Computed values

AgPtF6 (P-1, triclinic)
functional: r²SCAN
convex hull distance ΔE_hull: 0.0 meV per atom
atomisation energy per atom: 3.20 eV/atom
mass per unit volume: 6.36 g/cm³
ΔH_f (incl. SOC): -1.495 eV/atom

Na2YPuO6 (R3, rhombohedral)
functional: r²SCAN
convex hull distance ΔE_hull: 33 meV per atom
atomisation energy per atom: 5.33 eV/atom
mass per unit volume: 5.73 g/cm³
ΔH_f (incl. SOC): -2.737 eV/atom

Rb2SmTbO4 (P2/m, monoclinic)
functional: r²SCAN
remark: 4f levels left out
convex hull distance ΔE_hull: 2 meV per atom
mass per unit volume: 6.37 g/cm³

TlHfS2Cl (P21/m)
functional: r2SCAN+rVV10
convex hull distance ΔE_hull: 7 meV per atom
atomisation energy per atom: 4.86 eV/atom
mass per unit volume: 6.23 g/cm³
ΔH_f (incl. SOC): -1.526 eV/atom